Calculated properties

Q: What does BEEF-vdW give for Ni4Ag intermetallic (space group #12) (remark: another spin order may be lower)?
A: The total magnetic moment per formula unit is 2.40 μB.

Q: What does HSE give for BaAl2O(BO3)2 (space group #155)?
A: The total magnetic moment per formula unit is 0.00 μB.

Q: What does r²SCAN+U give for the niobium vanadium oxide Nb2VO5 (space group #29)?
A: The total magnetic moment per formula unit is 0.00 μB.

Task: estimate the r²SCAN result for SrGa6 intermetallic (space group #65).
Answer: total magnetic moment per formula unit 0.00 μB

Q: What does r²SCAN give for the strontium tin oxide Sr3Sn2O7 (space group #36)?
A: The total magnetic moment per formula unit is 0.00 μB.

Task: estimate the r²SCAN+rVV10 result for Nb5Mo intermetallic (space group #12).
Answer: total magnetic moment per formula unit 0.00 μB

Q: What does r²SCAN give for LaPt2 intermetallic (space group #191)?
A: The total magnetic moment per formula unit is 0.30 μB.

Task: estimate the r²SCAN result for MnCo7 intermetallic (space group #229).
Answer: total magnetic moment per formula unit 16.87 μB

Q: What does r²SCAN give for the hafnium osmium boride Hf2OsB2 (space group #127)?
A: The total magnetic moment per formula unit is 0.00 μB.

Task: estimate the r²SCAN+rVV10 result for the chromium iron arsenide CrFe3As3 (space group #12) (remark: the magnetic order is undecided).
Answer: total magnetic moment per formula unit 0.70 μB

Task: estimate the r²SCAN result for zircon-type CaCrO4.
Answer: total magnetic moment per formula unit 0.00 μB

Q: What does r²SCAN+rVV10 give for the potassium thallium aluminum fluoride K2Tl2Al3F13 (space group #14)?
A: The total magnetic moment per formula unit is 0.00 μB.

Q: What does GGA-PBEsol give for Pt5Ni intermetallic (space group #189)?
A: The total magnetic moment per formula unit is 2.04 μB.

Q: What does r²SCAN+U give for CsCrTiV2O8 (space group #8) (remark: the magnetic order is undecided)?
A: The total magnetic moment per formula unit is 5.00 μB.

Task: estimate the HSE06+D3 result for TlPb2O2Br (space group #63).
Answer: total magnetic moment per formula unit 0.00 μB

Q: What does r²SCAN+rVV10 give for the cesium rubidium rhenium oxide CsRbReO4 (space group #82) (remark: other calculations of this phase find no net moment)?
A: The total magnetic moment per formula unit is 1.00 μB.

Q: What does HSE give for Cs2RuF2Br4 (space group #139) (remark: another spin order may be lower)?
A: The total magnetic moment per formula unit is 2.00 μB.

Q: What does HSE give for spinel CdIn2O4 (space group Fd-3m)?
A: The total magnetic moment per formula unit is 0.00 μB.

Task: estimate the r²SCAN result for the calcium rhodium oxide CaRhO3 (space group #62) (remark: the magnetic order is undecided).
Answer: total magnetic moment per formula unit 0.00 μB

Task: estimate the r²SCAN+rVV10 result for Cs4Hf2OF12 (space group #1).
Answer: total magnetic moment per formula unit 0.00 μB

Q: What does r²SCAN+SOC give for LaMn2SiN (space group Cmcm) (remark: not the ground state)?
A: The total magnetic moment per formula unit is 4.33 μB.

Q: What does HSE06+D3 give for FeGe2 (space group I4/mcm) (remark: in its own antiferromagnetic order)?
A: The total magnetic moment per formula unit is 0.00 μB.

Q: What does r²SCAN give for Zr2Ni2IrPtAl2 (space group #115)?
A: The total magnetic moment per formula unit is 0.00 μB.

Q: What does r²SCAN give for NiBe16Si16As32 (space group #3)?
A: The total magnetic moment per formula unit is 0.00 μB.